DFT results

Sr2Pt3InAl4 (space group P-4m2) by r²SCAN -> ε2 at 3 eV excluding the intraband (Drude) term 5.8, ε2 at 5 eV excluding the intraband (Drude) term 6.3
ZnMgSe2 (space group Cm), Pr(Zn), site 2a at 0.49 0 0.49, in the growth that favours it most by r2SCAN+rVV10 with HSE06 band edges (remark: further charges may be stable) -> formation energy with the Fermi level at midgap 1.42 eV
Ga2SrSb2 (space group P63/mmc) by r2SCAN+rVV10 -> D_calc 5.37 g/cm³, formation energy ΔEcp relative to the most competing phases 14 meV per atom, atomization energy per atom 3.30 eV atom⁻¹, D(EF) 0.01 per eV per atom
Cu3BaO4 (space group Cmmm) by r²SCAN -> energy offset ΔE to the next same-spin valence band 0.67 eV
Zr3ZnC (space group Cmcm) by r²SCAN -> magnetization M 0.0 μ_B/atom
GeSi15 (space group R3), P(Si) (site 5 of 7), 1 in 30 by r²SCAN -> length of lattice vector a 9.400 Å, c 11.52 Å, average distance from the impurity site to the 4 nearest atoms 2.353 Å, relative change in volume per atom -0.757 %
stannite SnMgCu2Se4 by r²SCAN -> rate of change of the band gap with pressure 45.0 meV/GPa, calculated dE_g/d ln V -2.68 eV, calculated volume deformation potential of the minimum direct band gap -2.68 eV, modulus of hydrostatic compression 59.5 GPa
Pt2Co (space group I4/mmm) by r²SCAN -> cobalt site moment 2.25 μB, platinum site moment 0.32 μB